Calculated properties

Task: estimate the r2SCAN result for orthorhombic Zr₃N in Cmme.
Answer: R(450 nm) 54 %, R(550 nm) 55 %, R(633 nm) 58 % and R(650 nm) 59 %

Task: estimate the r2SCAN result for HfZr3Ag2 in P4mm.
Answer: R(450 nm) 61 %, R(550 nm) 54 %, R(633 nm) 57 % and R(650 nm) 57 %

Task: estimate the r2SCAN result for Sc11Ni4Al9 in Cmmm.
Answer: R(450 nm) 53 %, R(550 nm) 53 %, R(633 nm) 55 % and R(650 nm) 56 %

Q: What does r2SCAN give for orthorhombic Au₂GeSb in Pmmn?
A: The R(450 nm) is 68 %, the R(550 nm) is 74 %, the R(633 nm) is 75 % and the R(650 nm) is 75 %.

Task: estimate the r2SCAN result for orthorhombic CaZnAl in Imm2.
Answer: R(450 nm) 58 %, R(550 nm) 62 %, R(633 nm) 64 % and R(650 nm) 63 %

Q: What does r2SCAN give for monoclinic Ba₃Au₂Si₄ in C2/m?
A: The R(450 nm) is 36 %, the R(550 nm) is 33 %, the R(633 nm) is 41 % and the R(650 nm) is 42 %.

Task: estimate the r²SCAN+rVV10 result for monoclinic La₄Sb₂AsSe in P2/m.
Answer: R(450 nm) 34 %, R(550 nm) 32 %, R(633 nm) 33 % and R(650 nm) 33 %

Task: estimate the r2SCAN result for orthorhombic LaNiAu₂ in Cmcm.
Answer: R(450 nm) 45 %, R(550 nm) 53 %, R(633 nm) 55 % and R(650 nm) 54 %